According to r²SCAN, the vanadium tungsten boride V3W3B8 in Pmm2, orthorhombic has a plasma frequency of 4.19 eV, a vF,rms of 4.48 ×10⁵ m/s, a ρλ of 13.8 ×10⁻¹⁶ Ω m², a min. plasma freq. of 4.15 eV, a maximum plasma frequency of 4.22 eV and a resistivity–mean free path product along the best axis of 13.2 ×10⁻¹⁶ Ω m².
At the r²SCAN level, PdAsSe in P213, cubic shows a L* (CIELAB colour) of 72, an a* coordinate in CIELAB color space of 1, a CIELAB yellow-blue coordinate b* of -3 and a chroma in the CIE L*a*b* colour space of 3.
At the r²SCAN level, MgV4O10 in P21/m shows a density of 3.44 g/cc, an energy above the convex hull of competing phases of 51 meV per atom and a cohesive energy (E_coh) of 5.86 eV per atom.
According to r²SCAN, K2GdF5 in Pnma has a largest on-site spin moment (sphere-integrated) of 6.84 μ_B and an energy difference E_non-AM − EAM between the most stable non-altermagnetic and altermagnetic orders of -0.2 meV per magnetic atom.